Computed values

tetrataenite (NiFe); AM05; total magnetization 3.17 μB per formula unit
CaRu2P2 [I4/mmm, No. 139]; r2SCAN+rVV10; net magnetic moment 0.00 μB per formula unit
Bi16ZrO19(SO3)7 [P1, No. 1]; DFT-HSE06; total magnetic moment 0.00 μB per formula unit
NaSrHf7O16 [P1]; PBE0 (remark: the magnetic order is undecided); total magnetization 1.0 μB per formula unit
CsNiAl2Si [P4/nmm, No. 129]; r2SCAN+rVV10; magnetic moment 0.00 μB/formula unit
ZrNiSb [P6_3mc, No. 186]; DFT-r2SCAN; net moment 0.00 μB/formula unit
TiMnSn4 [P6_222, No. 180]; DFT-r2SCAN; total magnetic moment 3.02 μB per formula unit
RbRuF6 [R-3m]; DFT-r2SCAN; total spin moment 0.00 μB/formula unit
ferrous metasilicate [Pmma, No. 51]; DFT-HSE06 (remark: another spin order may be lower); magnetic moment per formula unit 4.0 μB
Sc3InN4 [P4mm, No. 99]; DFT-r2SCAN; net magnetic moment 0.00 μB/formula unit
FeCoPd4Mn10 [C2/m, No. 12]; DFT-PBEsol (remark: doubtful; another spin order may be lower); total magnetic moment 11.11 μB/formula unit
LiScRhSb [F-43m, No. 216]; DFT-PBEsol; total magnetic moment per formula unit 0.00 μB
SrB6 [Pm-3m]; DFT-PBE; total magnetic moment 0.00 μB/formula unit
FeIr4Mg3 [P4/mmm]; DFT-HSE06 (remark: another spin order may be lower); total magnetic moment 4.14 μB/formula unit
LiTl2TiCl6 [R-3, No. 148]; DFT-PBEsol (remark: another spin order may be lower); total magnetization 1.0 μB per formula unit
CeAuGe [P6_3mc, No. 186]; DFT-r2SCAN; net moment 0.00 μB/formula unit